## Y2Co12Si7 [P-6]
DFT (r2SCAN) results
Y 4d contribution to N(EF) in states per eV per Y atom: 0.47
Co 3d contribution to N(EF) in states per eV per Co atom: 0.72
Si 3p contribution to N(EF) in states per eV per Si atom: 0.20